Q: What does RPBE give for the (111) surface of MgNi8Zn11Ge4 (space group P1) (remark: relaxed again to a volume 9% larger than its try's)?
A: The ΔE_O (RPBE) is -0.39 eV, the RPBE E$_{ad}$(CO) is -1.09 eV and the O adsorption energy minus CO adsorption energy (RPBE) is 0.70 eV.

Q: What does RPBE give for a (11-22)-oriented Sn$_3$Zr$_5$N surface (space group P6$_3$/mcm)?
A: The ΔE_O (RPBE) is -2.672 eV.